Compound  Space group  Case  Method  Computed minimum direct band gap [eV]
Pb9TiO11  P4  biaxially strained by -0.75% in the (001) plane  HSE06  2.704